Computed values

r2SCAN+rVV10 run on LaAlO₃(10-14) [R-3c] (distorted by relaxation)/W(110) [Im-3m] (remark: this method missed its lab check) finished: film-normal component of the film material's bulk static dielectric tensor = 26.4, bulk ε∞ of the film material along the surface normal = 4.42